Computed values

Within HSE06+D3, monoclinic Cd2MgCl6 in C2/m, No. 12 is found to have a unit cell volume (18 atoms) of 446.5 Å³.